Calculated properties

When a Sc(Hf)-Y(Hf) pair in hafnia (No. 29) is calculated with r²SCAN (remark: the host may rearrange around Sc_Hf–Y_Hf(+1); a lower state of Sc_Hf–Y_Hf(+1) may be missing; the host may rearrange around Sc_Hf–Y_Hf(0)), the transition level ε(+/0) measured from the VBM is -0.08 eV.

When cubic lutetium pyrogermanate (at T = 600 K) is calculated with r²SCAN, the lattice thermal conductivity is 2.5 W/(m·K), the lattice contribution to thermal conductivity in the isotopically pure limit is 2.5 W/(m·K), the lattice thermal conductivity of a polycrystal with 100 nm grains is 2.2 W/(m·K), the lattice contribution to the thermal diffusivity is 0.72 mm²/s, the volumetric heat capacity at constant volume is 3.54 MJ/(m³ K) and the heat-capacity-weighted mean anharmonic linewidth relative to frequency (%) is 6.0.